First-principles data

Mo2O3 (110) in Ia-3, cubic by r²SCAN+U → surface energy 1.44 J/m²
Ti3AlO (111) in Pm-3m, cubic by DFT (r2SCAN) → surface energy 1.67 J/m²
Ag2HgSiSe2S2 (100) in C2, monoclinic by DFT (r2SCAN) (remark: may be polar) → surface energy 0.77 J/m²
KCdSbCl6 in P312, (11-20) surface, 10.3 Å film by MACE-MPA-0 (machine-learned potential) → surface energy 0.13 J/m²
NF3 (201) in Fd-3, cubic by r²SCAN+rVV10 (remark: perhaps lowered by a distortion) → surface energy 0.02 J/m²
MgFeIr4Ga2 (001) in P4/mmm, tetragonal, top layer half a layer of MgGa, then 2 Ir by DFT (r2SCAN) → surface energy 2.30 J/m²
Ba2RhN2 (001) in I4/mmm, tetragonal, top layer BaN, then Rh by DFT (r2SCAN) → surface energy 0.52 J/m²
ScNb4MoB12 (10-16) in P6/mmm, hexagonal by DFT (r2SCAN) → surface energy 2.00 J/m²